Calculated properties

1. Ruddlesden-Popper Sr3Hf2O7 (space group No. 36): hybrid DFT (HSE06) net moment 0.00 μB/formula unit
2. ZnGeF6 (space group Fm-3m): DFT (r2SCAN) magnetic moment 0.00 μB/formula unit
3. Ba2Ag(BO3)2 (space group No. 12): DFT (r2SCAN) total spin moment 0.00 μB per formula unit
4. La2Ni3MnSn4 (space group No. 115): MS-B86bl (remark: not the ground state) net magnetic moment 3.97 μB per formula unit
5. C3PO2 (space group No. 1): DFT (r2SCAN) total magnetic moment 0.00 μB/formula unit
6. ZrMn11B (space group No. 1): DFT (r2SCAN) total spin moment 0.00 μB per formula unit
7. BaPbRu2O6 (space group No. 44): DFT-PBE (remark: another spin order may be lower) total magnetic moment 3.81 μB/formula unit
8. BaSnI4 (space group No. 13): r²SCAN+rVV10 total magnetic moment 0.00 μB/formula unit
9. EuZnAlO4 (space group R3m): DFT (r2SCAN) (remark: the magnetic order is undecided) total spin moment 6.00 μB per formula unit
10. MoMnIrSi (space group No. 216): TM (remark: doubtful) total magnetic moment 2.12 μB per formula unit
11. lead iodide (space group No. 136): r²SCAN+rVV10 magnetic moment 0.00 μB per formula unit
12. Lu3Pd2Al4 (space group No. 189): DFT (r2SCAN) net moment per formula unit 0.00 μB